crystal & symmetry & method & remark & M$_{tot}$ [μB per formula unit] \\
\hline
BeSiN$_{2}$ & P-4m2, #115 & PBE & - & 0.00 \\
TiCr$_{2}$O$_{6}$ & P-31m, #162 & r2SCAN & another spin order may be lower & 4.00 \\
HfTiV$_{2}$Se$_{2}$Te$_{6}$ & P1, #1 & r2SCAN+D3(BJ)-ATM & another spin order may be lower & 2.93 \\
Na3Cr4O12 & R3 & r2SCAN & - & 0.00 \\
Sr2LaFe2RuO9 & P-3m1 & LDA+U & another spin order may be lower & 9.45 \\
Ag$_{3}$NbS$_{4}$ & P-43m, #215 & r2SCAN+rVV10 & - & 0.00 \\
Cu$_{2}$ZnSiSeS$_{3}$ & Cm, #8 & r2SCAN & - & 0.00 \\
RbCoRhF$_{6}$ & Imma, #74 & PBE+U & - & 0.00 \\